DFT results

| compound | symmetry | functional | result |
|---|---|---|---|
| rhombohedral Pd3In4 | R-3m | PET-MAD-S 1.6 (machine-learned potential) | unit cell volume (hexagonal axes, 21 atoms) 439.2 Å³ |
| orthorhombic RuGe2 | Cmce | r2SCAN meta-GGA | cell volume 387.2 Å³; number of atoms in the cell 24; volume per atom 16.13 Å³ |
| monoclinic CsTlHgCl4 | P21/m | r²SCAN+rVV10 | volume of the conventional unit cell 433.9 Å³; number of formula units Z 2 |
| Na2LiSi2B6 | P-3m1 | r²SCAN+rVV10 | volume of the conventional unit cell (Z = 2) 285.1 Å³ |